Calculated properties

r²SCAN+DMFT at 600 K with a fixed double counting predicts that cubic Ga1 Ni3 (Pm$\bar{3}$m) has a magnetic ions' share of the states at the poorer edge of the gap by DMFT, taken as 0 if there is no gap or a wide band sets it of 0.00 % and an electronic heat capacity coefficient by DMFT of 19.80 mJ/(mol K²). Measurements on it find a Sommerfeld coefficient of 24 mJ/(mol K²) (Cu3Au type). r²SCAN+DMFT at 600 K with a fixed double counting gives monoclinic Co1 La8 Ni2 (C2/m) a magnetic ions' share of the states at the poorer edge of the gap by DMFT, taken as 0 if there is no gap or a wide band sets it of 0.00 % and an electronic heat capacity coefficient by DMFT of 21.2 mJ/(mol K²). PBEsol+DMFT at 600 K with a fixed double counting gives hexagonal Al1 N3 Ti4 (P6$_3$/mmc) (double counting: fixed, bands: pbesol, kelvin: 600) a magnetic ions' share of the states at the poorer edge of the gap by DMFT, taken as 0 if there is no gap or a wide band sets it of 0.00 % and an electronic heat capacity coefficient by DMFT of 3.2 mJ/(mol K²). Measurements on Al1 N3 Ti4 (P63/mmc) find a Sommerfeld coefficient of 8.16 mJ/(mol K²) (adiabatic calorimetry). r²SCAN+DMFT at 600 K with a fixed double counting predicts that orthorhombic Ni1 Sn3 Y1 (Pbcm) has a magnetic ions' share of the states at the poorer edge of the gap by DMFT, taken as 0 if there is no gap or a wide band sets it of 0.00 % and an electronic heat capacity coefficient by DMFT of 5.25 mJ/(mol K²). PBEsol+DMFT at 600 K with a fixed double counting gives orthorhombic B16 Co5 (Pmma) a magnetic ions' share of the states at the poorer edge of the gap by DMFT, taken as 0 if there is no gap or a wide band sets it of 0.00 % and an electronic heat capacity coefficient by DMFT of 12.0 mJ/(mol K²). PBEsol+DMFT at 600 K with a fixed double counting gives tetragonal Ni2 Pt3 (P4/m) (double counting: fixed, bands: pbesol, kelvin: 600) a magnetic ions' share of the states at the poorer edge of the gap by DMFT, taken as 0 if there is no gap or a wide band sets it of 0.00 % and an electronic heat capacity coefficient by DMFT of 31.5 mJ/(mol K²). PBEsol+DMFT at 600 K with a fixed double counting predicts that Fe6Al9Ge (P4mm) (double counting: fixed, bands: pbesol, kelvin: 600) has a magnetic ions' share of the states at the poorer edge of the gap by DMFT, taken as 0 if there is no gap or a wide band sets it of 0.00 % and an electronic heat capacity coefficient by DMFT of 13 mJ/(mol K²). r²SCAN+DMFT at 600 K with a fixed double counting gives trigonal C3 Ti1 Zr2 (P$\bar{3}$m1) a magnetic ions' share of the states at the poorer edge of the gap by DMFT, taken as 0 if there is no gap or a wide band sets it of 0.00 % and an electronic heat capacity coefficient by DMFT of 1.890 mJ/(mol K²). r²SCAN+DMFT at 600 K with a fixed double counting gives tetragonal In1 Ni2 Ti2 (P4/mbm) (double counting: fixed, bands: r2scan, kelvin: 600) a magnetic ions' share of the states at the poorer edge of the gap by DMFT, taken as 0 if there is no gap or a wide band sets it of 0.00 % and an electronic heat capacity coefficient by DMFT of 7.0 mJ/(mol K²). PBEsol+DMFT at 600 K with a fixed double counting gives tetragonal Al3 Co2 Cu1 (P4/mmm) (double counting: fixed, bands: pbesol, kelvin: 600) a magnetic ions' share of the states at the poorer edge of the gap by DMFT, taken as 0 if there is no gap or a wide band sets it of 0.00 % and an electronic heat capacity coefficient by DMFT of 8.4 mJ/(mol K²). r²SCAN+DMFT at 600 K with a fixed double counting predicts that ReB2-type MnB$_2$ (double counting: fixed, bands: r2scan, kelvin: 600) has a magnetic ions' share of the states at the poorer edge of the gap by DMFT, taken as 0 if there is no gap or a wide band sets it of 0.00 % and an electronic heat capacity coefficient by DMFT of 2.7 mJ/(mol K²). Experiment gives MnB2 (P6/mmm) a Sommerfeld coefficient of 2.799 mJ/(mol K²). r²SCAN+DMFT at 600 K with a fixed double counting gives tetragonal Ni2 Sc2 Sn1 (P4/mbm) a magnetic ions' share of the states at the poorer edge of the gap by DMFT, taken as 0 if there is no gap or a wide band sets it of 0.00 % and an electronic heat capacity coefficient by DMFT of 8.85 mJ/(mol K²).